Computed values

Mg3Rh2AgIn3 (P-62m) was studied in r2SCAN, where its free-carrier plasma frequency equals 4.46 eV, its root-mean-square Fermi velocity equals 5.97 ×10⁵ m/s, its figure of merit ρ_0λ equals 16.2 ×10⁻¹⁶ Ω m², its smallest intraband plasma frequency equals 3.86 eV, its largest principal value of ω_p equals 4.73 eV and its ρλ product along the best axis equals 15.8 ×10⁻¹⁶ Ω m².
Within r2SCAN, YAu4In (P4/mmm) is found to have a free-carrier plasma frequency of 5.87 eV, a root-mean-square Fermi velocity of 8.43 ×10⁵ m/s, a figure of merit ρ_0λ of 12.9 ×10⁻¹⁶ Ω m², a smallest intraband plasma frequency of 5.35 eV, a largest principal value of ω_p of 6.11 eV and a ρλ product along the best axis of 12.5 ×10⁻¹⁶ Ω m².
Sc6Pt5 (Immm) was studied in r2SCAN, where its free-carrier plasma frequency equals 3.62 eV, its root-mean-square Fermi velocity equals 4.21 ×10⁵ m/s, its figure of merit ρ_0λ equals 17.7 ×10⁻¹⁶ Ω m², its smallest intraband plasma frequency equals 2.53 eV, its largest principal value of ω_p equals 4.61 eV and its ρλ product along the best axis equals 11.6 ×10⁻¹⁶ Ω m².
Within r2SCAN, Ti5VC6 (C2/m) is found to have a free-carrier plasma frequency of 4.23 eV, a root-mean-square Fermi velocity of 5.52 ×10⁵ m/s, a figure of merit ρ_0λ of 15.4 ×10⁻¹⁶ Ω m², a smallest intraband plasma frequency of 4.11 eV, a largest principal value of ω_p of 4.32 eV and a ρλ product along the best axis of 14.7 ×10⁻¹⁶ Ω m².
Within r2SCAN, La4AgZn3 (P4/mmm) is found to have a free-carrier plasma frequency of 3.59 eV, a root-mean-square Fermi velocity of 3.97 ×10⁵ m/s, a figure of merit ρ_0λ of 18.1 ×10⁻¹⁶ Ω m², a smallest intraband plasma frequency of 2.45 eV, a largest principal value of ω_p of 4.04 eV and a ρλ product along the best axis of 15.0 ×10⁻¹⁶ Ω m².
Sr2PtAu3Zn4 (P-4m2) was studied in r2SCAN, where its free-carrier plasma frequency equals 5.14 eV, its root-mean-square Fermi velocity equals 7.16 ×10⁵ m/s, its figure of merit ρ_0λ equals 14.1 ×10⁻¹⁶ Ω m², its smallest intraband plasma frequency equals 3.62 eV, its largest principal value of ω_p equals 5.74 eV and its ρλ product along the best axis equals 11.2 ×10⁻¹⁶ Ω m².
La4SbTe3 (Cmmm) was studied in r²SCAN+rVV10, where its free-carrier plasma frequency equals 4.15 eV, its root-mean-square Fermi velocity equals 6.36 ×10⁵ m/s, its figure of merit ρ_0λ equals 18.9 ×10⁻¹⁶ Ω m², its smallest intraband plasma frequency equals 4.09 eV, its largest principal value of ω_p equals 4.21 eV and its ρλ product along the best axis equals 18.6 ×10⁻¹⁶ Ω m².
Tl6Te3S (C2/m) was studied in r²SCAN+rVV10, where its free-carrier plasma frequency equals 0.51 eV, its root-mean-square Fermi velocity equals 3.15 ×10⁵ m/s, its figure of merit ρ_0λ equals 670 ×10⁻¹⁶ Ω m², its smallest intraband plasma frequency equals 0.41 eV, its largest principal value of ω_p equals 0.56 eV and its ρλ product along the best axis equals 552 ×10⁻¹⁶ Ω m².
Sc2HfRh4Zn (R-3m) was studied in r2SCAN, where its free-carrier plasma frequency equals 3.26 eV, its root-mean-square Fermi velocity equals 5.25 ×10⁵ m/s, its figure of merit ρ_0λ equals 26.9 ×10⁻¹⁶ Ω m², its smallest intraband plasma frequency equals 3.17 eV, its largest principal value of ω_p equals 3.30 eV and its ρλ product along the best axis equals 26.1 ×10⁻¹⁶ Ω m².
Ta2Ga5 (P4/mbm) was studied in r2SCAN, where its free-carrier plasma frequency equals 3.47 eV, its root-mean-square Fermi velocity equals 4.82 ×10⁵ m/s, its figure of merit ρ_0λ equals 20.7 ×10⁻¹⁶ Ω m², its smallest intraband plasma frequency equals 3.37 eV, its largest principal value of ω_p equals 3.67 eV and its ρλ product along the best axis equals 20.5 ×10⁻¹⁶ Ω m².
Within r2SCAN, BiSc6S3 (P21/m) is found to have a free-carrier plasma frequency of 1.59 eV, a root-mean-square Fermi velocity of 2.00 ×10⁵ m/s, a figure of merit ρ_0λ of 42.8 ×10⁻¹⁶ Ω m², a smallest intraband plasma frequency of 1.04 eV, a largest principal value of ω_p of 2.18 eV and a ρλ product along the best axis of 25.3 ×10⁻¹⁶ Ω m².
Within r2SCAN, La5Rh2Sn (I4/mcm) is found to have a free-carrier plasma frequency of 2.07 eV, a root-mean-square Fermi velocity of 2.48 ×10⁵ m/s, a figure of merit ρ_0λ of 31.7 ×10⁻¹⁶ Ω m², a smallest intraband plasma frequency of 1.61 eV, a largest principal value of ω_p of 2.27 eV and a ρλ product along the best axis of 27.5 ×10⁻¹⁶ Ω m².
Ta2V4Ga3C3 (C2/c) was studied in r2SCAN, where its free-carrier plasma frequency equals 3.16 eV, its root-mean-square Fermi velocity equals 2.91 ×10⁵ m/s, its figure of merit ρ_0λ equals 15.6 ×10⁻¹⁶ Ω m², its smallest intraband plasma frequency equals 1.85 eV, its largest principal value of ω_p equals 3.67 eV and its ρλ product along the best axis equals 12.0 ×10⁻¹⁶ Ω m².
Within r2SCAN, La3AcH8 (Pm-3m) is found to have a free-carrier plasma frequency of 3.90 eV, a root-mean-square Fermi velocity of 5.48 ×10⁵ m/s and a figure of merit ρ_0λ of 18.0 ×10⁻¹⁶ Ω m².
Y4ScIr5 (P4/mmm) was studied in r2SCAN, where its free-carrier plasma frequency equals 5.18 eV, its root-mean-square Fermi velocity equals 8.50 ×10⁵ m/s, its figure of merit ρ_0λ equals 16.4 ×10⁻¹⁶ Ω m², its smallest intraband plasma frequency equals 4.61 eV, its largest principal value of ω_p equals 6.17 eV and its ρλ product along the best axis equals 11.3 ×10⁻¹⁶ Ω m².
Ga2Al3O8 (C2/m) was studied in r2SCAN, where its free-carrier plasma frequency equals 1.24 eV, its root-mean-square Fermi velocity equals 1.56 ×10⁵ m/s, its figure of merit ρ_0λ equals 55.2 ×10⁻¹⁶ Ω m², its smallest intraband plasma frequency equals 0.82 eV, its largest principal value of ω_p equals 1.72 eV and its ρλ product along the best axis equals 31.7 ×10⁻¹⁶ Ω m².
Y3Mg2Pd3 (P63/mcm) was studied in r2SCAN, where its free-carrier plasma frequency equals 2.70 eV, its root-mean-square Fermi velocity equals 2.93 ×10⁵ m/s, its figure of merit ρ_0λ equals 22.2 ×10⁻¹⁶ Ω m², its smallest intraband plasma frequency equals 2.70 eV, its largest principal value of ω_p equals 2.71 eV and its ρλ product along the best axis equals 19.9 ×10⁻¹⁶ Ω m².
Within r2SCAN, Ba2SrNb5O15 (P4/mbm) is found to have a free-carrier plasma frequency of 2.21 eV, a root-mean-square Fermi velocity of 4.73 ×10⁵ m/s, a figure of merit ρ_0λ of 49.6 ×10⁻¹⁶ Ω m², a smallest intraband plasma frequency of 1.39 eV, a largest principal value of ω_p of 3.27 eV and a ρλ product along the best axis of 23.3 ×10⁻¹⁶ Ω m².
Ca3NiCu (P21/m) was studied in r2SCAN, where its free-carrier plasma frequency equals 2.30 eV, its root-mean-square Fermi velocity equals 2.91 ×10⁵ m/s, its figure of merit ρ_0λ equals 31.0 ×10⁻¹⁶ Ω m², its smallest intraband plasma frequency equals 2.24 eV, its largest principal value of ω_p equals 2.35 eV and its ρλ product along the best axis equals 26.0 ×10⁻¹⁶ Ω m².
Within r2SCAN, LiGdSi2 (Pnma) is found to have a free-carrier plasma frequency of 2.48 eV, a root-mean-square Fermi velocity of 3.88 ×10⁵ m/s, a figure of merit ρ_0λ of 34.1 ×10⁻¹⁶ Ω m², a smallest intraband plasma frequency of 1.59 eV, a largest principal value of ω_p of 3.55 eV and a ρλ product along the best axis of 17.8 ×10⁻¹⁶ Ω m².
Within r2SCAN, Sc6PtSn2 (P-62m) is found to have a free-carrier plasma frequency of 2.73 eV, a root-mean-square Fermi velocity of 2.98 ×10⁵ m/s, a figure of merit ρ_0λ of 21.8 ×10⁻¹⁶ Ω m², a smallest intraband plasma frequency of 1.47 eV, a largest principal value of ω_p of 4.24 eV and a ρλ product along the best axis of 9.51 ×10⁻¹⁶ Ω m².
ScNi5P (P4/mmm) was studied in r2SCAN, where its free-carrier plasma frequency equals 2.84 eV, its root-mean-square Fermi velocity equals 3.57 ×10⁵ m/s, its figure of merit ρ_0λ equals 25.9 ×10⁻¹⁶ Ω m², its smallest intraband plasma frequency equals 2.68 eV, its largest principal value of ω_p equals 3.13 eV and its ρλ product along the best axis equals 21.4 ×10⁻¹⁶ Ω m².
MgTi4AlN2 (P-6m2) was studied in r2SCAN, where its free-carrier plasma frequency equals 2.44 eV, its root-mean-square Fermi velocity equals 2.60 ×10⁵ m/s, its figure of merit ρ_0λ equals 23.9 ×10⁻¹⁶ Ω m², its smallest intraband plasma frequency equals 1.41 eV, its largest principal value of ω_p equals 2.82 eV and its ρλ product along the best axis equals 18.8 ×10⁻¹⁶ Ω m².
Sc2RhIr (P4/mmm) was studied in r2SCAN, where its free-carrier plasma frequency equals 4.21 eV, its root-mean-square Fermi velocity equals 6.76 ×10⁵ m/s, its figure of merit ρ_0λ equals 20.4 ×10⁻¹⁶ Ω m², its smallest intraband plasma frequency equals 4.18 eV, its largest principal value of ω_p equals 4.26 eV and its ρλ product along the best axis equals 20.1 ×10⁻¹⁶ Ω m².
Within r2SCAN, Ca2LaZn4Si4 (Immm) is found to have a free-carrier plasma frequency of 3.22 eV, a root-mean-square Fermi velocity of 4.37 ×10⁵ m/s, a figure of merit ρ_0λ of 24.2 ×10⁻¹⁶ Ω m², a smallest intraband plasma frequency of 2.07 eV, a largest principal value of ω_p of 3.87 eV and a ρλ product along the best axis of 16.8 ×10⁻¹⁶ Ω m².
Within r2SCAN, Ce3PdPt2Sn3 (P-62m) is found to have a free-carrier plasma frequency of 2.21 eV, a root-mean-square Fermi velocity of 3.21 ×10⁵ m/s, a figure of merit ρ_0λ of 35.2 ×10⁻¹⁶ Ω m², a smallest intraband plasma frequency of 1.79 eV, a largest principal value of ω_p of 2.87 eV and a ρλ product along the best axis of 20.4 ×10⁻¹⁶ Ω m².
Within r2SCAN, MnP-type nickel germanide is found to have a free-carrier plasma frequency of 5.14 eV, a root-mean-square Fermi velocity of 6.95 ×10⁵ m/s, a figure of merit ρ_0λ of 13.4 ×10⁻¹⁶ Ω m², a smallest intraband plasma frequency of 4.69 eV, a largest principal value of ω_p of 5.49 eV and a ρλ product along the best axis of 11.9 ×10⁻¹⁶ Ω m².
HfFeSb (F-43m) was studied in r2SCAN, where its free-carrier plasma frequency equals 3.08 eV, its root-mean-square Fermi velocity equals 4.26 ×10⁵ m/s, its figure of merit ρ_0λ equals 22.7 ×10⁻¹⁶ Ω m² and its spin polarization P of the electric current equals -100 %.
Within r2SCAN, LiCeSn2 (Cmcm) is found to have a free-carrier plasma frequency of 2.51 eV, a root-mean-square Fermi velocity of 4.00 ×10⁵ m/s, a figure of merit ρ_0λ of 35.4 ×10⁻¹⁶ Ω m², a smallest intraband plasma frequency of 1.09 eV, a largest principal value of ω_p of 2.98 eV and a ρλ product along the best axis of 25.4 ×10⁻¹⁶ Ω m².
Sc6Bi5Sb (C2/m) was studied in r²SCAN+rVV10, where its free-carrier plasma frequency equals 2.56 eV, its root-mean-square Fermi velocity equals 6.63 ×10⁵ m/s, its figure of merit ρ_0λ equals 50.9 ×10⁻¹⁶ Ω m², its smallest intraband plasma frequency equals 2.52 eV, its largest principal value of ω_p equals 2.60 eV and its ρλ product along the best axis equals 49.4 ×10⁻¹⁶ Ω m².
Within r2SCAN, SrCu2Zn4 (I4/mmm) is found to have a free-carrier plasma frequency of 5.31 eV, a root-mean-square Fermi velocity of 7.68 ×10⁵ m/s, a figure of merit ρ_0λ of 14.0 ×10⁻¹⁶ Ω m², a smallest intraband plasma frequency of 5.22 eV, a largest principal value of ω_p of 5.48 eV and a ρλ product along the best axis of 13.9 ×10⁻¹⁶ Ω m².
HfZr2IrAu2Al3 (Amm2) was studied in r2SCAN, where its free-carrier plasma frequency equals 2.72 eV, its root-mean-square Fermi velocity equals 3.51 ×10⁵ m/s, its figure of merit ρ_0λ equals 26.2 ×10⁻¹⁶ Ω m², its smallest intraband plasma frequency equals 1.99 eV, its largest principal value of ω_p equals 3.74 eV and its ρλ product along the best axis equals 13.0 ×10⁻¹⁶ Ω m².